First-principles data

LaPd4CuGa2 (R-3m) | DFT (r2SCAN) | average partial charge on lanthanum by Bader partitioning 1.54 e | average partial charge on palladium by Bader partitioning -0.67 e | average partial charge on copper by Bader partitioning 0.22 e | average partial charge on gallium by Bader partitioning 0.45 e
Ag2Zn4Al3 (C2/m) | DFT (r2SCAN) | average partial charge on silver by Bader partitioning -0.41 e | average partial charge on zinc by Bader partitioning -0.36 e | average partial charge on aluminum by Bader partitioning 0.76 e
Yb3Pd2Ga9 (Immm) | DFT (r2SCAN) | average partial charge on ytterbium by Bader partitioning 1.38 e | average partial charge on palladium by Bader partitioning -0.79 e | average partial charge on gallium by Bader partitioning -0.28 e
Cr4MnAl (P4/mmm) | DFT (r2SCAN) | average partial charge on chromium by Bader partitioning -0.07 e | average partial charge on manganese by Bader partitioning -0.06 e | average partial charge on aluminum by Bader partitioning 0.33 e
Ti4SnSb (I4mm) | DFT (r2SCAN) | average partial charge on titanium by Bader partitioning 0.90 e | average partial charge on tin by Bader partitioning -1.77 e | average partial charge on antimony by Bader partitioning -1.83 e
Y2AsP (P4/mmm) | DFT (r2SCAN) | average partial charge on yttrium by Bader partitioning 1.85 e | average partial charge on arsenic by Bader partitioning -1.82 e | average partial charge on phosphorus by Bader partitioning -1.88 e
C12H18N2O2 (P2_1/c) | r2SCAN+rVV10 | average partial charge on carbon by Bader partitioning 0.37 e | average partial charge on hydrogen by Bader partitioning 0.03 e | average partial charge on oxygen by Bader partitioning -1.24 e | average partial charge on nitrogen by Bader partitioning -1.29 e
K6GeBr8 (R-3) | r2SCAN+rVV10 | average partial charge on potassium by Bader partitioning 0.84 e | average partial charge on germanium by Bader partitioning 1.00 e | average partial charge on bromine by Bader partitioning -0.76 e
Zr2FeRh (P4/mmm) | DFT (r2SCAN) | average partial charge on zirconium by Bader partitioning 1.40 e | average partial charge on iron by Bader partitioning -1.04 e | average partial charge on rhodium by Bader partitioning -1.77 e
RbSnPO4 (P2_1/m) | DFT (r2SCAN) | average partial charge on rubidium by Bader partitioning 0.89 e | average partial charge on tin by Bader partitioning 1.42 e | average partial charge on phosphorus by Bader partitioning 3.85 e | average partial charge on oxygen by Bader partitioning -1.54 e
CeCo4B4 (P4_2/nmc) | DFT (r2SCAN) | average partial charge on cerium by Bader partitioning 1.57 e | average partial charge on cobalt by Bader partitioning 0.06 e | average partial charge on boron by Bader partitioning -0.45 e
K2AgCuCl4 (Imma) | r2SCAN+rVV10 | average partial charge on potassium by Bader partitioning 0.84 e | average partial charge on silver by Bader partitioning 0.57 e | average partial charge on copper by Bader partitioning 0.62 e | average partial charge on chlorine by Bader partitioning -0.72 e
Rb3MnSc3Te8 (R-3m) | r2SCAN+rVV10 | average partial charge on rubidium by Bader partitioning 0.78 e | average partial charge on manganese by Bader partitioning 0.97 e | average partial charge on scandium by Bader partitioning 1.70 e | average partial charge on tellurium by Bader partitioning -1.05 e
La3Co2In7 (Cmmm) | DFT (r2SCAN) | average partial charge on lanthanum by Bader partitioning 1.41 e | average partial charge on cobalt by Bader partitioning -0.53 e | average partial charge on indium by Bader partitioning -0.45 e
Zr3PTe3 (P21/m) | r2SCAN+rVV10 | average partial charge on zirconium by Bader partitioning 1.64 e | average partial charge on phosphorus by Bader partitioning -2.00 e | average partial charge on tellurium by Bader partitioning -0.98 e
Mg2FeB6 (Pbam) | DFT (r2SCAN) | average partial charge on magnesium by Bader partitioning 1.70 e | average partial charge on iron by Bader partitioning 0.42 e | average partial charge on boron by Bader partitioning -0.64 e